formula & space group & system & method & result \\
\hline
Sc5Al2N7 (scandium aluminum nitride) & R-3m, #166 & +1% biaxial strain in the (0001) plane & PBEsol & lowest optical-branch frequency at the BZ center (negative for an imaginary mode) 90.71 1/cm; lattice thermal conductivity at room temperature, averaged over x, y and z 17.24 W/(m K); lattice thermal conductivity perpendicular to the c axis at room temperature 17.31 W/(m K); c-axis phonon thermal conductivity κ_ph at room temperature 17.08 W/(m K); κ_l,avg (300 K, no isotope scattering) 17.24 W/(m K) \\
Ca3Rh2Bi4 intermetallic & C2/m, #12 & - & r2SCAN+rVV10 & Rh 4d orbital occupancy per atom 8.6; normalized first moment of the occupied Rh 4d projected density of states about E_F -2.27 eV; Bi 6s orbital occupancy per atom 1.8; normalized first moment of the occupied Bi 6s projected density of states about E_F -11.26 eV; Bi 6p orbital occupancy per atom 3.9; normalized first moment of the occupied Bi 6p projected density of states about E_F -2.93 eV \\